formula & symmetry & method & cohesive energy per atom with spin-orbit coupling (SOC) [eV atom⁻¹] \\
\hline
Ir2O7Sc2 & Fd-3m, cubic & r²SCAN & 5.90 \\
HfTi2S6 & P-31m & r2SCAN+rVV10 & 5.42 \\
C14H30N8O4Pt & P-1, triclinic & r2SCAN+rVV10 & 4.38 \\
OsOF5 & Pnma & r2SCAN+rVV10 & 4.00 \\
LiTaO3 & R3m & r²SCAN & 6.36 \\
CuMgO6Pt2 & Cmmm, orthorhombic & r²SCAN & 4.48 \\
F7O3Os2 & P21/c, monoclinic & r2SCAN+rVV10 & 4.28 \\